DFT results

According to HSE, Li3AcAs2 (C2/m, No. 12) has a volume of the conventional unit cell of 244.0 Å³ and a number of formula units Z of 2.
According to r²SCAN, Cs3RbAuI2Cl (Pm, No. 6) has a volume of the conventional unit cell of 400.2 Å³ and a number of atoms in the cell of 8.
At the HSE level, YLu3Al4 (Im-3m) shows a volume of the conventional unit cell (16 atoms) of 354.0 Å³.
At the r²SCAN level, MgScIrCu (F-43m, No. 216) shows a volume of the conventional unit cell of 254.0 Å³ and a number of atoms in the cell of 16.